{"compound": "Ba3InGa", "space_group": "Cmcm", "method": "r²SCAN+rVV10", "layer spacing in the crystal [Å]": 11.87, "shortest contact between layers [Å]": 4.84}
{"compound": "MgPSe2S", "space_group": "C2/m", "method": "r²SCAN+rVV10", "layer spacing in the crystal [Å]": 6.71, "shortest contact between layers [Å]": 3.82}
{"compound": "TbTe3", "space_group": "Cmcm", "method": "r²SCAN+rVV10", "layer spacing in the crystal [Å]": 12.86, "shortest contact between layers [Å]": 4.31}
{"compound": "C5H3CuN5O2", "space_group": "C2/c", "method": "r²SCAN+rVV10", "layer spacing in the crystal [Å]": 6.29, "shortest contact between layers [Å]": 2.44}